Computed values

Within vdW-DF-cx, KBa$_2$ReO$_6$ [Fm-3m, cubic] is found to have a unit cell volume (40 atoms) of 638.7 Å³.

Within r²SCAN, La$_3$Rh$_2$Pt [Cmcm, orthorhombic] is found to have a unit cell volume (Z = 4) of 580.6 Å³.